Simulation summary

[HSE06 hybrid DFT] rock-salt magnesium monoxide, N_O-B_Mg complex (remark: shallow levels aren't counted): lowest stable charge = -2 e
[HSE06 hybrid DFT] B4 zinc monoxide, N_O-F_O complex (remark: shallow levels aren't counted): lowest stable charge = 0 e
[HSE06 hybrid DFT] beta-Ga2O3 in C2/m, F on O's site next to N on O's site (remark: shallow levels aren't counted): lowest stable charge = 0 e
[HSE06 hybrid DFT] baddeleyite-type hafnium(IV) oxide, W_Hf-S_O complex (remark: some electrons of S_O–W_Hf(-4) may be the host's own; a level of S_O–W_Hf may be missing; shallow levels aren't counted): lowest stable charge = -4 e